Computed values

Crystal & Symmetry & Method & Highest pure quadrupole resonance frequency of bismuth-209 [MHz] \\
\hline
YBi2O4Cl & P4/mmm & DFT (r2SCAN) & 44.6 \\